Simulation summary

## tetragonal PbTiO3 (space group P4mm)
DFT (PBE) results
volume of the conventional unit cell: 70.43 Å³
number of atoms in the cell: 5
volume per atom: 14.09 Å³

## FeCoAu2 (space group I4/mmm)
DFT (r2SCAN) results
volume of the conventional unit cell: 118.5 Å³
number of formula units Z: 2

## K2MnPI (space group Ima2)
MACE-MPA-0 (machine-learned potential) results
remark: not the ground state
volume of the conventional unit cell: 664.2 Å³
number of atoms in the cell: 20

## PdTiCl6 (space group C2)
DFT (r2SCAN) results
volume of the conventional unit cell (Z = 16): 4476 Å³

## Ga4OSe5 (space group P3m1)
DFT (r2SCAN) results
volume of the conventional unit cell (10 atoms): 237.8 Å³

## TaP (space group I4_1md)
PET-OMat-S (machine-learned potential) results
volume of the conventional unit cell (8 atoms): 127.5 Å³

## Ge2AsP (space group Cm)
PET-OMAD-S+D3(BJ) (machine-learned potential) results
volume of the conventional unit cell: 478.1 Å³
number of formula units Z: 6

## Ra3CaTa2O9 (space group P-3m1)
DFT (r2SCAN) results
volume of the conventional unit cell (15 atoms): 228.2 Å³

## rock-salt TaC
DFT (r2SCAN) results
volume of the conventional unit cell (8 atoms): 88.82 Å³

## Li2BeSnSe4 (space group I-4)
SG4 results
volume of the conventional unit cell (Z = 2): 360.9 Å³
volume per atom: 22.55 Å³

## PbZnSeTe (space group P3m1)
rVV10 results
volume of the conventional unit cell (Z = 2): 260.8 Å³

## MnRhPdGa (space group F-43m)
DFT (PBEsol) results
volume of the conventional unit cell (16 atoms): 220.1 Å³
volume per atom: 13.75 Å³

## Mg6IrRh2 (space group P-3m1)
DFT (r2SCAN) results
volume of the conventional unit cell (Z = 1): 148.6 Å³

## Rb2AgInCl6 double perovskite (space group Fm-3m)
DFT (PBEsol) results
volume of the conventional unit cell: 1092 Å³
number of atoms in the cell: 40

## Ba4InNbO8 (space group C2/m)
DFT (r2SCAN) results
volume of the conventional unit cell: 465.0 Å³
number of formula units Z: 2
volume per atom: 16.61 Å³

## LuSF (space group R-3m)
DFT (r2SCAN) results
volume of the conventional unit cell (hexagonal axes, Z = 6): 329.2 Å³
volume per atom: 18.29 Å³